Simulation summary

formula & symmetry & case & lab value & theory & remark & result \\
\hline
Ag3Sn & Pm-3m & - & - & PBEsol & doubtful & electronic density of states near the Fermi level (within about 0.2 eV) 0.287 states/eV per atom \\
trigonal Ga$_{3}$N$_{2}$P & P3m1, No. 156 & - & - & PBE & - & electronic density of states near the Fermi level (within about 0.2 eV) 0.072 states/eV per atom \\
rock-salt tin antimonide & - & - & - & PW91 & - & electronic density of states near the Fermi level (within about 0.2 eV) 0.471 states/eV per atom; mean carrier speed at the Fermi energy 13.11 10⁵ m/s; polycrystalline shear modulus in the Voigt-Reuss-Hill approximation 27.02 GPa; VRH Young's modulus 69.30 GPa; elastic tensor component C$_{11}$ 124.3 GPa; elastic tensor component C$_{12}$ 17.46 GPa \\
Ca3GeP & Pm-3m & - & - & r2SCAN & - & electronic density of states near the Fermi level (within about 0.2 eV) 0.875 states/eV per atom; polycrystalline shear modulus in the Voigt-Reuss-Hill approximation 24.11 GPa; VRH Young's modulus 59.81 GPa; elastic tensor component C$_{11}$ 89.73 GPa; elastic tensor component C$_{12}$ 12.73 GPa; elastic tensor component C$_{44}$ 17.46 GPa \\
C15 Pt2La & Fd-3m & - & - & PBEsol & - & electronic density of states near the Fermi level (within about 0.2 eV) 0.361 states/eV per atom \\
orthorhombic NiCo$_{2}$Si$_{6}$ & Immm, No. 71 & 20 GPa & - & LDA & - & electronic density of states near the Fermi level (within about 0.2 eV) 0.194 states/eV per atom \\
hexagonal Ga$_{2}$Y & P6/mmm, No. 191 & - & - & PBEsol & - & electronic density of states near the Fermi level (within about 0.2 eV) 0.412 states/eV per atom; mean carrier speed at the Fermi energy 6.387 10⁵ m/s; polycrystalline shear modulus in the Voigt-Reuss-Hill approximation 59.14 GPa; VRH Young's modulus 142.9 GPa; elastic tensor component C$_{11}$ 191.2 GPa; elastic tensor component C$_{12}$ 55.36 GPa \\
LaZn & Pm-3m & -1.5% biaxial strain in the (110) plane & - & PBE & - & electronic density of states near the Fermi level (within about 0.2 eV) 0.985 states/eV per atom; mean carrier speed at the Fermi energy 4.506 10⁵ m/s \\
trigonal Ga$_{3}$Pt$_{2}$ & P$\bar{3}$m1, No. 164 & lattice parameters set to Pt$_{2}$Al$_{3}$ values & - & PW91 & - & electronic density of states near the Fermi level (within about 0.2 eV) 0.228 states/eV per atom \\
orthorhombic Mo$_{2}$W$_{3}$Nb & Amm2, No. 38 & +0.75% uniaxial deformation along [010] & - & WC & - & electronic density of states near the Fermi level (within about 0.2 eV) 0.452 states/eV per atom \\
AlB2-type VB2 & P6/mmm & at 10 GPa & VB2 (P6/mmm) at ambient pressure: Young's modulus 510 GPa & PBEsol & - & electronic density of states near the Fermi level (within about 0.2 eV) 0.373 states/eV per atom; mean carrier speed at the Fermi energy 5.271 10⁵ m/s; polycrystalline shear modulus in the Voigt-Reuss-Hill approximation 279.0 GPa; VRH Young's modulus 656.5 GPa; elastic tensor component C$_{11}$ 776.2 GPa; elastic tensor component C$_{12}$ 147.0 GPa \\
antifluorite Mg2Sn & Fm-3m & at 0.5 GPa & Mg2Sn (Fm-3m) at ambient pressure: shear modulus 34.2 GPa (Voigt average from measured stiffnesses), C11 82.4 GPa (300 K), C12 20.8 GPa, C44 36.6 GPa & PBEsol & - & electronic density of states near the Fermi level (within about 0.2 eV) 0.078 states/eV per atom; polycrystalline shear modulus in the Voigt-Reuss-Hill approximation 29.32 GPa; VRH Young's modulus 72.58 GPa; elastic tensor component C$_{11}$ 79.45 GPa; elastic tensor component C$_{12}$ 29.42 GPa; elastic tensor component C$_{44}$ 32.60 GPa \\
monteponite (cadmium oxide) & - & +1.6% uniaxial deformation along [111] & - & PBE+D3(BJ) & - & electronic density of states near the Fermi level (within about 0.2 eV) 0.041 states/eV per atom \\
body-centered cubic sodium & - & shear strain of +6.75% between the [110] and [001] directions & unstrained Na (bcc, Im-3m): plasma energy 5.71 eV (optical) & PBE & - & electronic density of states near the Fermi level (within about 0.2 eV) 0.458 states/eV per atom; mean carrier speed at the Fermi energy 10.71 10⁵ m/s; unscreened plasma energy averaged over polarisation directions 6.051 eV; direction-averaged ρλ 13.92 10⁻¹⁶ Ω m²; strain energy 2.377 meV atom⁻¹; τ 0.382 GPa \\
trigonal Ti$_{2}$TaC$_{2}$N & P$\bar{3}$m1, No. 164 & - & - & PBE & - & electronic density of states near the Fermi level (within about 0.2 eV) 0.344 states/eV per atom \\
tetragonal Cu$_{2}$TaTi & P4/mmm, No. 123 & - & - & PBEsol & - & electronic density of states near the Fermi level (within about 0.2 eV) 1.049 states/eV per atom; mean carrier speed at the Fermi energy 2.092 10⁵ m/s; DOS spin polarization near E$_{F}$ -4.47 %; polycrystalline shear modulus in the Voigt-Reuss-Hill approximation 37.16 GPa; VRH Young's modulus 104.1 GPa; elastic tensor component C$_{11}$ 198.4 GPa \\
tetragonal NbTiN$_{2}$(001) surface & I4$_{1}$/amd, No. 141 & 8.6 Å thin film & - & LDA & - & electronic density of states near the Fermi level (within about 0.2 eV) 0.499 states/eV per atom \\
L12 ScAl3 & Pm-3m & - & - & r2SCAN & - & electronic density of states near the Fermi level (within about 0.2 eV) 0.301 states/eV per atom; mean carrier speed at the Fermi energy 7.845 10⁵ m/s \\
tetragonal CuAgRuTi & I$\bar{4}$m2, No. 119 & - & - & PBEsol & doubtful & electronic density of states near the Fermi level (within about 0.2 eV) 0.381 states/eV per atom \\
α-tin & - & - & - & LDA+SOC & - & electronic density of states near the Fermi level (within about 0.2 eV) 0.084 states/eV per atom \\
SiC & P-6m2 & - & - & PBE & - & electronic density of states near the Fermi level (within about 0.2 eV) 0.291 states/eV per atom; mean carrier speed at the Fermi energy 10.78 10⁵ m/s; energy difference ΔE with respect to the zincblende phase 1310 meV atom⁻¹ \\
Nb4Ru2CN & P-3m1 & - & - & PBEsol & - & electronic density of states near the Fermi level (within about 0.2 eV) 0.666 states/eV per atom; polycrystalline shear modulus in the Voigt-Reuss-Hill approximation 89.57 GPa; VRH Young's modulus 241.2 GPa; elastic tensor component C$_{11}$ 398.4 GPa; elastic tensor component C$_{12}$ 193.4 GPa; elastic tensor component C$_{13}$ 178.0 GPa \\
cubic AgMo$_{3}$ & Pm$\bar{3}$m, No. 221 & - & - & r2SCAN & - & electronic density of states near the Fermi level (within about 0.2 eV) 0.549 states/eV per atom; mean carrier speed at the Fermi energy 6.883 10⁵ m/s; polycrystalline shear modulus in the Voigt-Reuss-Hill approximation 92.33 GPa; VRH Young's modulus 245.0 GPa; elastic tensor component C$_{11}$ 289.2 GPa; elastic tensor component C$_{12}$ 208.9 GPa \\
NaZnSb & P4/nmm & - & - & PBEsol & - & electronic density of states near the Fermi level (within about 0.2 eV) 0.106 states/eV per atom; unscreened plasma energy averaged over polarisation directions 1.773 eV; in-plane Drude plasma frequency 2.138 eV; bare c-axis plasma frequency ω$_{p}$,c 0.542 eV; direction-averaged ρλ 83.61 10⁻¹⁶ Ω m²; product of resistivity and electron mean free path in the ab plane 60.20 10⁻¹⁶ Ω m² \\